Simulation summary

formula	space group	theory	AFQMC correction to the cohesive energy [eV atom⁻¹]
BaMg2O3 (barium magnesium oxide)	C2/m	AFQMC on cohesion (against r2SCAN)	-0.08